{"formula": "ordered Sn0.75Si0.25O2", "sg": "No. 5", "xc": "PBEsol", "average distance from Sn to its 4 nearest neighbors [angstrom]": 1.946, "average distance from Si to its 4 nearest neighbors [angstrom]": 1.635}